First-principles data

Q: What does PET-OMAD-S (machine-learned potential) give for Ga2 In2 P1 Sb3 (R3m, No. 160)?
A: The volume of the conventional unit cell (hexagonal axes, 24 atoms) is 698.8 Å³.

Task: estimate the r²SCAN result for V2W7 (P-3m1).
Answer: conventional cell volume (9 atoms) 137.6 Å³

Q: What does GGA-PBEsol give for Sr2BiSbO4BrCl (Pm)?
A: The unit cell volume (Z = 1) is 216.8 Å³ and the volume per atom is 21.68 Å³.

Task: estimate the GGA-PBEsol result for ZrRuCo2C (P4/mmm).
Answer: unit cell volume 58.77 Å³ and number of atoms in the cell 5

Q: What does r²SCAN give for Al2 O6 Si1 Zn1 (P21/c, No. 14)?
A: The unit-cell volume (40 atoms) is 403.2 Å³.

Task: estimate the r²SCAN result for Bi2 Mg2 Zn1 (P3m1, No. 156).
Answer: unit cell volume 132.6 Å³, number of formula units Z 1 and volume per atom 26.52 Å³

Q: What does GGA-PBEsol give for Mo1 Si8 Ta1 W2 (Cmmm, No. 65)?
A: The cell volume is 325.9 Å³, the number of atoms in the cell is 24 and the volume per atom is 13.58 Å³.

Task: estimate the r²SCAN result for Pb7 Sn3 (C2/m, No. 12).
Answer: unit cell volume 602.0 Å³ and number of formula units Z 2

Task: estimate the r²SCAN result for B5 Be1 Mn2 (Cm, No. 8).
Answer: cell volume V (Z = 2) 123.0 Å³

Task: estimate the r²SCAN result for Sc2NbGe2 (P4/mbm).
Answer: unit cell volume 188.3 Å³, number of formula units Z 2 and volume per atom 18.83 Å³

Task: estimate the GGA-PBE result for PrNi2Cu4Tl6 (Cmm2).
Answer: unit cell volume (Z = 2) 504.4 Å³

Q: What does GGA-PBEsol give for Ta3NiGe2Si2 (Pmm2)?
A: The unit cell volume (Z = 1) is 122.1 Å³.